DFT results

Pt3Bi4Te2 (P2_1)
functional: DFT-PBEsol
total magnetic moment: 0.00 μB/formula unit

tetragonal SnO
functional: DFT (r2SCAN)
magnetic moment per formula unit: 0.00 μB

CaCrP2O7 (P-1)
functional: hybrid DFT (HSE06)
net magnetic moment: 0.00 μB/formula unit

Fe3Pt2 (P4/mmm)
functional: DFT-PBE
total magnetic moment per formula unit: 9.20 μB

Co3Ni (I4/mmm)
functional: BLYP
total spin moment: 5.46 μB per formula unit

MnIrO4 (P2_1)
functional: HSE06+D3(BJ)
remark: doubtful; another spin order may be lower
net moment per formula unit: 2.00 μB

TiAlO3 (R-3)
functional: SCAN
remark: other calculations of this phase find no net moment
total magnetization per formula unit: 1.0 μ_B

Ruddlesden-Popper Sr2MnO4
functional: AM05
remark: not the ground state
net magnetic moment: 3.00 μB per formula unit

La2MnO4 (I4/mmm)
functional: PBEsol+SOC
remark: not the ground state
magnetic moment: 4.10 μB/formula unit

CaMnF5 (C2/c)
functional: DFT (r2SCAN)
M_tot: 0.00 μB per formula unit

Ba2In2Ta2O9 (P-3m1)
functional: DFT (r2SCAN)
total magnetization per formula unit: 0.00 μ_B

BOCl (Pca2_1)
functional: r2SCAN+D4
net magnetic moment: 0.00 μB/formula unit

SrLa3Co2Ti2O12 (C222)
functional: r2SCAN+U
M_tot: 0.00 μB per formula unit

Mg18Zn8WO27 (R-3m)
functional: DFT (r2SCAN)
remark: the magnetic order is undecided
magnetic moment: 3.07 μB/formula unit

NaGdGa6 (P4/mmm)
functional: PW91
remark: another spin order may be lower
total magnetic moment: 7.07 μB/formula unit

HfPdGe (Pnma)
functional: DFT (r2SCAN)
total spin moment per formula unit: 0.00 μB

Ti5O8 (Cmcm)
functional: r2SCAN+U
magnetic moment: 0.00 μB/formula unit

Rb3BN2 (Pnnm)
functional: r2SCAN+rVV10
net magnetic moment: 0.00 μB per formula unit

Nb3V2Mn7 (R3m)
functional: DFT (r2SCAN)
total spin moment: 10.84 μB per formula unit

CaIrGa3 (Pm-3m)
functional: DFT (r2SCAN)
total magnetic moment per formula unit: 0.00 μB

Co4Ge3As (R3)
functional: DFT (r2SCAN)
remark: the magnetic order is undecided
magnetic moment per formula unit: 0.6 μB

AmCo2 (I4_1/amd)
functional: DFT (r2SCAN)
remark: the magnetic order is undecided
total magnetic moment: 4.07 μB per formula unit

Th5Bi3Sb (P63/mcm)
functional: r2SCAN+rVV10
M_tot: 0.00 μB per formula unit

Nb5Si3 (I4/mcm)
functional: DFT (r2SCAN)
magnetic moment per formula unit: 0.00 μB